Computed values

When VNi3 [I4/mmm] (on the lattice of TaNi3) is calculated with PBEsol+DMFT, the electronic heat capacity coefficient γ is 9.248 mJ/(mol K²).

We ran r²SCAN+rVV10 on K5CuPoO2 [P4/mmm] and found that its isochoric heat capacity (50 K) is 90.9 J/(mol K), its isochoric heat capacity (100 K) is 156.6 J/(mol K), its isochoric heat capacity (200 K) is 195.3 J/(mol K), its isochoric heat capacity (298 K) is 207.9 J/(mol K), its isochoric heat capacity (600 K) is 219.6 J/(mol K) and its isochoric heat capacity (1000 K) is 222.3 J/(mol K).

When GdCu4In [F-43m] is calculated with r2SCAN meta-GGA, the energy above hull is 0.0 meV/atom, the cohesive energy is 3.94 eV/atom, the states at Fermi level is 0.02 per eV per atom, the unenhanced Sommerfeld coefficient is 0.36 mJ/(mol K²) and the density is 9.34 g/cm³.

We ran DFT (PBEsol) on Sr<sub>2</sub>CaTe<sub>3</sub> [P-3m1, trigonal] and found that its heat capacity at constant pressure at 300 K is 149.04 J/(mol K), its entropy at 298.15 K is 265.20 J/(mol K), its long-wavelength refractive index (mean over directions) is 2.541 and its birefringence (extraordinary less ordinary index) is 0.002.

When Zr<sub>4</sub>RhCd [P4/mmm, tetragonal] is calculated with r2SCAN meta-GGA, the energy above hull is 0.0 meV/atom, the cohesive energy is 5.24 eV/atom, the states at Fermi level is 0.69 per eV per atom, the unenhanced Sommerfeld coefficient is 9.72 mJ/(mol K²) and the density is 7.66 g/cm³.

When LaCd<sub>3</sub>As<sub>3</sub> [Cmcm, orthorhombic] is calculated with r²SCAN, harmonic, the ratio of the lowest phonon gap's upper edge to its lower (1 if there is no gap) by r2SCAN is 1, the zero-point energy by r2SCAN is 21.9 meV per atom and the vibrational entropy at 298 K by r2SCAN is 305.2 J/(mol K).

When Sr<sub>2</sub>Ca<sub>6</sub>Mn<sub>8</sub>O<sub>21</sub> [P1, triclinic] is calculated with r²SCAN+U, the energy above hull is 101 meV/atom, the states at Fermi level is 0.10 per eV per atom, the unenhanced Sommerfeld coefficient is 8.5 mJ/(mol K²) and the density is 4.47 g/cm³.

We ran r2SCAN meta-GGA on Sr<sub>2</sub>PdAl<sub>3</sub> [R-3m, rhombohedral] and found that its energy above hull is 98 meV/atom, its cohesive energy is 3.51 eV/atom, its states at Fermi level is 0.54 per eV per atom, its unenhanced Sommerfeld coefficient is 7.56 mJ/(mol K²) and its density is 4.50 g/cm³.